Calculated properties

Measurements on Ni2P (P-62m) find a formation enthalpy of -44.17 kcal/mol (298 K). We ran r²SCAN on cubic Ni2P (Fm-3m) and found that its ΔH_f is -0.52 eV/atom.
We ran r2SCAN+U on hexagonal F3Ni (P6/mmm) and found that its mass density is 3.52 g/cm^3, its ΔE vs. competing phases is 62 meV atom⁻¹ and its DOS at the Fermi level is 0.19 per eV per atom.